Calculated properties

We ran MACE-MPA-0 (machine-learned potential) on tetragonal PdCaSr$_2$Ba (#123) and found that its cell volume V (5 atoms) is 222.0 Å³ and its volume per atom is 44.39 Å³.

When tetragonal In$_4$AuAgCa$_6$ (#139) is calculated with PET-OMat-S (machine-learned potential) (remark: doubtful: it relaxed to a cell whose proportions differ from the given one's by over 8%), the conventional cell volume is 656.4 Å³ and the number of formula units Z is 2.

We ran r2SCAN on tetragonal GaYLuSbO$_7$ (#91) and found that its cell volume V is 521.0 Å³, its number of atoms in the cell is 44 and its volume per atom is 11.84 Å³.

When monoclinic Pt$_2$Nb$_5$Ta$_4$ (#12) is calculated with r2SCAN, the conventional cell volume (22 atoms) is 382.8 Å³.

We ran r2SCAN+U on orthorhombic PuUCsO$_6$ (#74) and found that its unit-cell volume is 695.2 Å³, its number of formula units Z is 4 and its volume per atom is 19.31 Å³.

We ran sX-LDA on CuAu-ordered AlCuSe$_2$ (#115) and found that its unit-cell volume (Z = 1) is 84.73 Å³ and its volume per atom is 21.18 Å³.

When bixbyite-type Zr$_2$ON$_2$ (#73) is calculated with HSE06, the conventional cell volume is 1031 Å³ and the number of atoms in the cell is 80.

When CuGaSnS4 (I-4) is calculated with r2SCANh, the cell volume V (Z = 2) is 307.2 Å³ and the volume per atom is 21.94 Å³.